Simulation summary

Compound	Space group	Method	Volume per atom [Å3/atom]
Br2 Cl4 Mo1 Ti1	P2/c	r2SCAN+U+rVV10	26.0
Al4 Cd1 Zn1 Zr2	P4/mmm	r2SCAN meta-GGA	17.5